Computed values

## orthorhombic Sc2Cd in Cmcm
PBEsol results
conventional cell volume (12 atoms): 262.9 Å³
volume per atom: 21.91 Å³

## monoclinic CsRbLa2Si8 in C2
LDA results
unit cell volume: 554.7 Å³
number of formula units Z: 2

## Ti3PtS3Se5 in P3m1
r2SCAN+rVV10 results
cell volume: 253.4 Å³
number of atoms in the cell: 12

## orthorhombic Na2PdSe2 in Cmc2_1
PBEsol results
volume of the conventional unit cell (20 atoms): 443.8 Å³

## Ba2GdO4 in I4/mmm
r2SCAN results
unit cell volume: 259.3 Å³
number of formula units Z: 2
volume per atom: 18.52 Å³

## rhombohedral indium trifluoride in R-3c
r2SCAN results
volume of the conventional unit cell (hexagonal axes, 24 atoms): 355.4 Å³
volume per atom: 14.81 Å³

## orthorhombic ThSF2 in Pmmn
PBEsol results
conventional cell volume: 126.6 Å³
number of atoms in the cell: 8

## triclinic PdAuCuIn in P-1
HSE06 results
unit cell volume: 64.73 Å³
number of atoms in the cell: 4

## orthorhombic Pt3Pd2In in Fddd
MACE-MPA-0 (machine-learned potential) results
unit cell volume: 776.1 Å³
number of atoms in the cell: 48

## Gd3CuO6 in P-1
r2SCAN+rVV10 results
unit-cell volume: 131.9 Å³
number of formula units Z: 1

## In4P3As in Pm
PET-MAD-S 1.6+D3(BJ) (machine-learned potential) results
unit-cell volume (8 atoms): 207.9 Å³

## Rb2CeTe3O12 in R-3m
r2SCAN results
volume of the unit cell (hexagonal axes, 54 atoms): 876.4 Å³
volume per atom: 16.23 Å³

## orthorhombic BaPbOS in Pca2_1
r2SCAN+rVV10 results
volume of the conventional unit cell: 421.1 Å³
number of atoms in the cell: 16
volume per atom: 26.32 Å³

## cubic LiPd2Sn in Fm-3m
PBEsol results
conventional cell volume: 244.5 Å³
number of atoms in the cell: 16
volume per atom: 15.28 Å³

## orthorhombic LuScTe2BrCl in Pmm2
rVV10 results
unit cell volume (6 atoms): 189.2 Å³

## monoclinic C9H16O4 in C2/c
r2SCAN+rVV10 results
unit-cell volume (Z = 4): 893.2 Å³

## BeCu2SnSeS3 in P1
PET-MAD-S 1.6 (machine-learned potential) results
volume of the unit cell: 153.1 Å³
number of formula units Z: 1

## trigonal FeCo5 in P-3m1
EAM (force field) results
cell volume (Z = 1): 67.23 Å³

## orthorhombic Fe3Co2Ni7 in Pmmm
PBE results
conventional cell volume (12 atoms): 132.9 Å³

## orthorhombic La4GaSi3 in Pmm2
r2SCAN results
unit cell volume (Z = 1): 212.2 Å³
volume per atom: 26.53 Å³

## orthorhombic Li2MgI4 in Imma
PBEsol results
unit cell volume: 820.5 Å³
number of atoms in the cell: 28
volume per atom: 29.30 Å³

## alpha-bismuth sesquioxide
PET-OMat (a learned potential that was trained on PBE), at its own relaxed structure and not DFT's results
unit cell volume: 342.4 Å³
number of atoms in the cell: 20
volume per atom: 17.12 Å³

## cubic Mo7Al in Fm-3m
PBEsol results
conventional cell volume: 492.2 Å³
number of atoms in the cell: 32

## trigonal Ba7LaSi16 in P-3m1
r2SCAN+rVV10 results
unit cell volume (24 atoms): 593.3 Å³

## orthorhombic MgCdZn3Se5 in Imm2
r2SCAN results
conventional cell volume: 491.3 Å³
number of formula units Z: 2
volume per atom: 24.56 Å³

## hexagonal lithium iodide
SCAN results
cell volume: 130.7 Å³
number of formula units Z: 2

## Pt4Cu in I4/mmm
PBEsol results
unit cell volume: 143.2 Å³
number of atoms in the cell: 10

## tetragonal NaAuSe in P4/nmm
LDA results
volume of the conventional unit cell (6 atoms): 131.5 Å³

## orthorhombic MgRuIn in Amm2
vdW-DF3-opt1 results
unit cell volume (12 atoms): 202.2 Å³

## orthorhombic Ni4Zn3Sn in Pmmn
r2SCAN results
unit-cell volume (Z = 2): 200.5 Å³

## rhombohedral ScGaN2 in R3m
PBE results
conventional cell volume (hexagonal axes): 159.1 Å³
number of formula units Z: 3

## Co5Ir2Ga in Cmmm
r2SCAN results
unit-cell volume: 200.0 Å³
number of atoms in the cell: 16